Formula, Space group, Theory, Result
gamma-CuI, F-43m, SCAN, unit-cell volume (Z = 4) 218.9 Å³
MgTiRhAl, F-43m, PET-OMat-S+D3(BJ) (machine-learned potential), volume of the conventional unit cell (16 atoms) 235.9 Å³
hexagonal delafossite YCuO2, -, r2SCAN+rVV10, unit cell volume 121.4 Å³; number of atoms in the cell 8
Ba3Lu2S6, I4/mmm, PBEsol, unit cell volume 621.3 Å³; number of atoms in the cell 22; volume per atom 28.24 Å³
Hg2SSe, R3m, PW91, unit cell volume (hexagonal axes) 346.6 Å³; number of atoms in the cell 12
K2InSb, Cmcm, r²SCAN, unit cell volume 580.6 Å³; number of formula units Z 4
Tl2CdTe2, Ibam, r²SCAN, unit cell volume (20 atoms) 725.6 Å³
Al3GaGe4Se4, R-3m, rVV10, cell volume V (hexagonal axes) 1828 Å³; number of formula units Z 6; volume per atom 25.39 Å³